First-principles data

We ran DFT (r2SCAN) on Ti2NbIn (Fm-3m) and found that its max. atomic moment is 0.58 μ_B, its magnetic polarization J is 0.00 T, its abs((N_↑ − N_↓)/(N_↑ + N_↓)) at E_F is 0.0 % and its E(lowest non-FM order) − E(FM) is -6 meV per magnetic atom. We ran AM05 on LiAl₅S₈ (F-43m) and found that its calculated direct gap E_g,dir is 2.113 eV. We ran DFT-PBEsol on a 2D form of CrGaS₂Cl₂ (with the lattice vectors of CrGaS₂Br₂) and found that its magnetic moment per atom is 0.50 μ_B/atom. We ran DFT (r2SCAN) on LuSc₂Te₃ (P6₃/mmc) and found that its average volume per atom is 26.1 A^3/atom. When In₃SnI₅ (P-3m1) is calculated with r2SCAN+rVV10, the calculated smallest direct band-gap energy E_g,dir is 1.44 eV. In experiments on unstrained SiC (6H, P63mc), the density is 3.217 g/cm³ (X-ray). In experiments on unstrained SiC (wurtzite, 6-layer polytype, P63mc), a = 3.08 Å (listed c/a implies six-layer (6H) cell). We ran DFT-PBEsol on moissanite-6H (SiC) (+1.6% (11-20) biaxial strain) and found that its lattice parameter a is 3.114 Å, its lattice constant c is 15.36 Å, its volumetric mass density is 3.131 g/cm^3, its mean nearest-neighbor separation is 1.896 Å, its shortest center-to-vertex distance in the Si coordination polyhedron is 1.896 Å and its longest center-to-vertex distance in the Si coordination polyhedron is 1.921 Å. In experiments on LiYF4 (I41/a), the band gap is 10.5 eV. We ran DD-r2SCANH with spin-orbit coupling on LiYF4 (I41/a) and found that its calculated E_gap is 13.62 eV. When ScIrPd2H2 (I4/mmm) is calculated with DFT-PBEsol, the volumetric mass density is 11.28 g/cm^3 and the total DOS at the Fermi energy is 0.23 per eV per atom.